1. K2CuC2O6 (Fdd2, #43), transition: Curie: HSE06 fit to orders, Monte Carlo Curie temperature by the fit to orders in HSE06 5 K
2. IrBaBr6 (R-3m, #166): SevenNet-0 (machine-learned potential) (remark: doubtful: it relaxed to a cell whose proportions differ from the given one's by over 8%) lowest optical phonon at the zone centre (negative if imaginary) 14.22 cm⁻¹